| crystal | symmetry | method | remark | excess enthalpy over a mechanical mixture of I4mm LaIrGa3 and I4mm CeIrGa3 [meV/atom] |
|---|---|---|---|---|
| LaCeIr2Ga6 | Amm2 | LAK | doubtful: it includes the strain energy of another functional's geometry | 5.145 |